{"formula": "LiH3N3C3Se3Cl", "sg": "R3m", "xc": "MACE-MPA-0 (machine-learned potential)", "remark": "doubtful: it relaxed to a cell whose proportions differ from the given one's by over 8%", "unit cell volume (hexagonal axes) [Å³]": 836.0, "number of formula units Z": 3}
{"formula": "Ga2SeS", "sg": "R3m, rhombohedral", "xc": "rev-vdW-DF2", "unit cell volume (hexagonal axes) [Å³]": 280.1, "number of atoms in the cell": 12}
{"formula": "Sm3Co4Sn2As2", "sg": "Immm, orthorhombic", "xc": "PBE", "cell volume V (22 atoms) [Å³]": 415.6}
{"formula": "Ge7Si2C3", "sg": "P3m1", "xc": "PBEsol", "unit-cell volume (12 atoms) [Å³]": 196.7, "volume per atom [Å³]": 16.39}
{"formula": "In2BP3", "sg": "P3m1, trigonal", "xc": "PBE", "unit-cell volume [Å³]": 260.2, "number of formula units Z": 2}
{"formula": "Sc3In5O12", "sg": "Ia-3d, cubic", "xc": "r2SCAN", "cell volume [Å³]": 2035, "number of atoms in the cell": 160, "volume per atom [Å³]": 12.72}
{"formula": "Ni2ZnGa", "sg": "Pmm2, orthorhombic", "xc": "r2SCAN", "unit cell volume [Å³]": 166.3, "number of formula units Z": 3, "volume per atom [Å³]": 13.86}
{"formula": "Ti2CdC", "sg": "P63/mmc, hexagonal", "xc": "r2SCAN", "unit cell volume (8 atoms) [Å³]": 119.4}
{"formula": "BaSrTi2O6", "sg": "P4/mmm", "xc": "PBEsol+U", "unit cell volume [Å³]": 124.4, "number of atoms in the cell": 10, "volume per atom [Å³]": 12.44}
{"formula": "Pb2BiVO6", "sg": "P4/mmm", "xc": "MACE-MPA-0 (machine-learned potential)", "remark": "not the ground state", "cell volume [Å³]": 147.7, "number of formula units Z": 1, "volume per atom [Å³]": 14.77}
{"formula": "BiSbTe3", "sg": "R3m, rhombohedral", "xc": "MACE-MPA-0+D3(BJ) (machine-learned potential)", "unit cell volume (hexagonal axes, Z = 3) [Å³]": 490.9}
{"formula": "WTeSe", "sg": "Pnnm, orthorhombic", "xc": "r2SCAN", "volume of the unit cell (Z = 4) [Å³]": 294.2}
{"formula": "MgCuSe2", "sg": "P-6m2", "xc": "PET-MAD-S 1.6 (machine-learned potential)", "unit-cell volume (4 atoms) [Å³]": 88.10}
{"formula": "C7H16NPSi", "sg": "P21/m, monoclinic", "xc": "r²SCAN+rVV10", "cell volume V (52 atoms) [Å³]": 509.1}
{"formula": "TaNiAl2", "sg": "I-4m2", "xc": "PBEsol", "unit cell volume (8 atoms) [Å³]": 114.9, "volume per atom [Å³]": 14.36}
{"formula": "Y3Zn2In4", "sg": "C2/m, monoclinic", "xc": "r2SCAN", "unit cell volume [Å³]": 421.6, "number of atoms in the cell": 18}
{"formula": "AgCuAl2Se4", "sg": "I-4, tetragonal", "xc": "MACE-MPA-0+D3(BJ) (machine-learned potential)", "cell volume V [Å³]": 365.3, "number of formula units Z": 2, "volume per atom [Å³]": 22.83}
{"formula": "TlInBr2", "sg": "Pmma, orthorhombic", "xc": "r2SCAN", "cell volume [Å³]": 268.2, "number of formula units Z": 2}
{"formula": "WTaCSi", "sg": "Pmm2, orthorhombic", "xc": "PET-OMat-S (machine-learned potential)", "volume of the conventional unit cell [Å³]": 55.02, "number of atoms in the cell": 4}
{"formula": "Ag3AuTe2", "sg": "R32, rhombohedral", "xc": "PET-OMAD-S+D3(BJ) (machine-learned potential)", "conventional cell volume (hexagonal axes, Z = 3) [Å³]": 480.9}
{"formula": "NaAuC2", "sg": "P4/mmm, tetragonal", "xc": "r2SCAN", "volume of the conventional unit cell [Å³]": 72.23, "number of atoms in the cell": 4}
{"formula": "FeSi2", "sg": "I4/mmm, tetragonal", "xc": "TM", "cell volume (Z = 2) [Å³]": 68.37}
{"formula": "Sc2InGa3Al6P12", "sg": "P1, triclinic", "xc": "LDA", "cell volume (24 atoms) [Å³]": 505.6}
{"formula": "C14H8N2", "sg": "P21", "xc": "rVV10", "remark": "doubtful: two programs disagree under rVV10", "cell volume V (Z = 2) [Å³]": 486.6}
{"formula": "KBiF6", "sg": "R-3", "xc": "r2SCAN", "unit cell volume (hexagonal axes) [Å³]": 366.2, "number of formula units Z": 3}
{"formula": "Zn2TiO4", "sg": "Fd-3m, cubic", "xc": "r2SCAN", "unit cell volume [Å³]": 600.3, "number of atoms in the cell": 56}
{"formula": "Rb2Cu2SSe", "sg": "Amm2", "xc": "PET-MAD-S 1.6 (machine-learned potential)", "unit cell volume [Å³]": 378.9, "number of formula units Z": 2}
{"formula": "KLaZrSnO6", "sg": "I-4, tetragonal", "xc": "PBEsol", "volume of the unit cell [Å³]": 269.2, "number of formula units Z": 2}
{"formula": "V4C2As3P", "sg": "Pm, monoclinic", "xc": "BEEF-vdW", "volume of the conventional unit cell [Å³]": 150.8, "number of formula units Z": 1}
{"formula": "Hg2SeTe", "sg": "R3m", "xc": "PBE", "unit-cell volume (hexagonal axes) [Å³]": 405.6, "number of formula units Z": 3, "volume per atom [Å³]": 33.80}
{"formula": "Cs2ReI6", "sg": "Fm-3m, cubic", "xc": "PBE", "volume of the conventional unit cell [Å³]": 1652, "number of formula units Z": 4}
{"formula": "Ga2Al5PAs6", "sg": "Cm, monoclinic", "xc": "PBE", "cell volume (28 atoms) [Å³]": 649.6, "volume per atom [Å³]": 23.20}